Simulation summary

## In2PtHf6 in P-62m, No. 189
r2SCAN results
nearest neighbours (Hf–Pt): 2.69 Å
nearest neighbours (Hf–In): 3.02 Å

## HgMg3Se4 in Pmn2_1, No. 31
r2SCAN+rVV10 results
nearest neighbours (Mg–Se): 2.56 Å
nearest neighbours (Hg–Se): 2.67 Å

## AgRb3Se4 in Immm, No. 71
r2SCAN+rVV10 results
nearest neighbours (Se–Se): 2.44 Å
nearest neighbours (Ag–Se): 2.70 Å
nearest neighbours (Rb–Se): 3.42 Å

## NiRhAs4 in P21/c
r2SCAN results
nearest neighbours (Ni–As): 2.39 Å
nearest neighbours (Rh–As): 2.46 Å

## Rh6FeB3 in Cm, No. 8
r2SCAN results
nearest neighbours (Rh–B): 2.07 Å
nearest neighbours (Fe–B): 2.23 Å

## Ag2Pt5Pd in I4/mmm, No. 139
r2SCAN results
nearest neighbours (Ag–Ag): 2.77 Å
nearest neighbours (Pd–Pt): 2.77 Å
nearest neighbours (Pt–Pt): 2.77 Å

## C30H24CoN8O10 in P-1, No. 2
r2SCAN+rVV10 results
nearest neighbours (O–H): 1.00 Å
nearest neighbours (N–H): 1.06 Å
nearest neighbours (C–H): 1.08 Å
nearest neighbours (C–O): 1.25 Å
nearest neighbours (N–N): 1.26 Å
nearest neighbours (C–N): 1.34 Å

## Rb2ZrW3O12 in R-3m
r2SCAN results
nearest neighbours (W–O): 1.88 Å
nearest neighbours (Zr–O): 2.08 Å
nearest neighbours (Rb–O): 3.15 Å

## OsTl2KCl8 in P2/m, No. 10
r2SCAN+rVV10 results
nearest neighbours (Os–Cl): 2.29 Å
nearest neighbours (Tl–Cl): 2.88 Å
nearest neighbours (K–Cl): 3.20 Å

## ReK2Rb2CsO6 in C2/m, No. 12
r2SCAN results
nearest neighbours (Re–O): 1.90 Å
nearest neighbours (K–O): 2.68 Å
nearest neighbours (Rb–O): 2.72 Å
nearest neighbours (Cs–O): 2.84 Å

## La2Ru2Cu in Immm
r2SCAN results
nearest neighbours (Ru–Cu): 2.68 Å
nearest neighbours (La–Ru): 2.79 Å

## ZrSc4N5 in Immm, No. 71
r2SCAN results
nearest neighbours (Sc–N): 2.23 Å
nearest neighbours (Zr–N): 2.25 Å

## Bi3Sr6O in Cmc2_1, No. 36
r2SCAN+rVV10 results
nearest neighbours (Sr–O): 2.39 Å
nearest neighbours (Sr–Bi): 3.28 Å

## MoScSi in Pnma, No. 62
r2SCAN results
nearest neighbours (Mo–Si): 2.52 Å
nearest neighbours (Sc–Si): 2.76 Å

## Ga6ZrSc in P4/mmm, No. 123
r2SCAN results
nearest neighbours (Ga–Ga): 2.86 Å
nearest neighbours (Sc–Ga): 2.87 Å
nearest neighbours (Zr–Ga): 2.89 Å

## Al2La3Si4 in C2/m, No. 12
r2SCAN results
nearest neighbours (Si–Si): 2.39 Å
nearest neighbours (Al–Si): 2.44 Å
nearest neighbours (La–Si): 3.20 Å

## Zn2Ni2Ca3Sb4 in P-3m1, No. 164
r2SCAN results
nearest neighbours (Ni–Sb): 2.50 Å
nearest neighbours (Zn–Sb): 2.66 Å
nearest neighbours (Ca–Sb): 3.21 Å

## MnV12Ge3 in Pmmm, No. 47
r2SCAN results
nearest neighbours (V–V): 2.23 Å
nearest neighbours (V–Mn): 2.59 Å
nearest neighbours (V–Ge): 2.62 Å

## CaK2Cl6 in C2/m, No. 12
r2SCAN+rVV10 results
nearest neighbours (Cl–Cl): 2.10 Å
nearest neighbours (Ca–Cl): 2.69 Å
nearest neighbours (K–Cl): 3.02 Å

## InCdLiCl6 in P-31c, No. 163
r2SCAN results
nearest neighbours (In–Cl): 2.53 Å
nearest neighbours (Li–Cl): 2.54 Å
nearest neighbours (Cd–Cl): 2.66 Å

## Rh5Nb2Ta in Pbam, No. 55
r2SCAN results
nearest neighbours (Nb–Rh): 2.66 Å
nearest neighbours (Ta–Rh): 2.66 Å

## GaFe6Ge in P4/mmm, No. 123
r2SCAN results
nearest neighbours (Fe–Fe): 2.58 Å
nearest neighbours (Fe–Ga): 2.58 Å
nearest neighbours (Fe–Ge): 2.58 Å

## Pu2LiK3O9 in P-3m1, No. 164
r2SCAN+U results
nearest neighbours (Pu–O): 1.92 Å
nearest neighbours (Li–O): 2.24 Å
nearest neighbours (K–O): 2.88 Å

## GaAg3Ca4 in P4/mmm, No. 123
r2SCAN results
nearest neighbours (Ca–Ga): 3.16 Å
nearest neighbours (Ca–Ag): 3.18 Å

## Y3Au2Al3 in P-62m
r2SCAN results
nearest neighbours (Au–Al): 2.88 Å
nearest neighbours (Y–Au): 2.97 Å

## BeHI in Cmc21
r2SCAN+rVV10 results
nearest neighbours (Be–H): 1.42 Å
nearest neighbours (Be–I): 2.41 Å

## Al2TiSc in P4/mmm, No. 123
r2SCAN results
nearest neighbours (Al–Al): 2.90 Å
nearest neighbours (Sc–Ti): 2.90 Å

## Ag2ScO4 in C2/c
r2SCAN results
nearest neighbours (Ag–O): 2.00 Å
nearest neighbours (Sc–O): 2.19 Å

## Y2Zn12Ga5 in R-3m
r2SCAN results
nearest neighbours (Ga–Ga): 2.49 Å
nearest neighbours (Zn–Zn): 2.53 Å
nearest neighbours (Zn–Ga): 2.58 Å
nearest neighbours (Y–Ga): 2.98 Å

## SnCaLi2F8 in I-4, No. 82
r2SCAN results
nearest neighbours (Li–F): 1.89 Å
nearest neighbours (Sn–F): 2.05 Å
nearest neighbours (Ca–F): 2.29 Å

## CsPb2PuBr8 in P2/m
r2SCAN+rVV10 results
nearest neighbours (Pu–Br): 2.86 Å
nearest neighbours (Pb–Br): 2.97 Å
nearest neighbours (Cs–Br): 3.45 Å

## Al2RbCsAs2O7 in Imm2, No. 44
r2SCAN results
nearest neighbours (Al–O): 1.73 Å
nearest neighbours (As–O): 1.76 Å
nearest neighbours (Rb–O): 2.96 Å
nearest neighbours (Cs–O): 3.17 Å